First-principles data

| compound | space group | system | method | remark | result |
|---|---|---|---|---|---|
| tetragonal K₂P₂TeO₈ | No. 100 | - | r²SCAN | - | net spin moment 0.00 Bohr magnetons per atom |
| CaTlSCl | - | sheet, two layers, parallel, Tl over S | rev-vdW-DF2 | - | binding energy per unit area between the two layers 0.166 J/m^2 |
| rhombohedral Ga₃O₃(AsO₄) | No. 160 | - | r²SCAN | - | max. EO coefficient r_ij 2.20 pm/V; maximum electro-optic figure of merit n³r 14.2 pm/V; largest electro-optic n³r normalised to the permittivity along the field 1.54 pm/V |
| rhombohedral ordered LiGa₀.₅Al₀.₅O₂ | No. 166 | - | G₀W₀@r2SCAN (with r2SCAN's spin-orbit coupling added) | - | calculated spin-orbit-corrected G0W0 minimum direct gap 7.82 eV; calculated difference between the direct and fundamental band gaps (G0W0+SOC) 0.08 eV |
| trigonal NbSn₂S₂Se₄ | No. 156 | - | rVV10 | without LO-TO splitting | top zone-centre optical mode 320 1/cm |
| ZnAl2GeN4 | I-42m | O on N's site, in equilibrium with the phases into which the crystal would decompose | r2SCAN with HSE06 band edges | further charges may be stable | formation energy in the +1 charge state with the Fermi level at the valence band maximum -1.54 eV; formation energy in the -1 charge state with the Fermi level at the valence band maximum 6.30 eV |
| orthorhombic Ca₅Pd | No. 51 | - | r²SCAN | - | volume-specific absorption cross-section σ_abs/V of a small sphere in H₂O (400–700 nm) 64 μm²/μm³; volume-specific absorption cross-section σ_abs/V of a small sphere in H₂O (700–1350 nm) 6.1 μm²/μm³ |
| tetragonal Nb₂Co₅GaB₂ | No. 127 | - | r²SCAN | - | net spin moment 0.42 Bohr magnetons per atom |
| PdAsP | Cc | temperature: 300 | Boltzmann equation in r2SCAN | - | average lattice thermal conductivity at 300 K (r2SCAN) 29.8 W/m-K; minimum principal component of κ_ph(300 K) from the BTE at the r²SCAN level 16.85 W/m-K; lattice thermal conductivity anisotropy ratio κ_max/κ_min at 300 K (BTE, r2SCAN) 2.27; mean phonon Γ/ω at 300 K (r2SCAN BTE) 0.40 %; relative coherence contribution to the lattice thermal conductivity at 300 K (BTE, r2SCAN) 0.00 % |
| trigonal SrV₂O₆ | No. 162 | - | r²SCAN | - | elastic stiffness C11 230 GPa; elastic stiffness C12 141 GPa; elastic stiffness C13 59.3 GPa; elastic stiffness C33 117 GPa; elastic stiffness C44 35.3 GPa; elastic stiffness C15 29.2 GPa |
| m-HfO₂ | - | F_O–Lu_Hf complex | HSE06 | - | total magnetic moment in charge state +1 1 Bohr magnetons; total magnetic moment in charge state 0 0 Bohr magnetons; total magnetic moment in charge state -1 1 Bohr magnetons |
| tetragonal C₁₂H₁₂BBrCdN₈ | No. 85 | - | r2SCAN+rVV10 | - | B/G ratio 2.21; v_l 4.29 km/s; transverse wave speed c_T 2.28 km/s; mean sound velocity v_m 2.55 km/s; Debye temperature (Θ_D) 346 K; amorphous limit of the lattice thermal conductivity 1.0 W/m-K |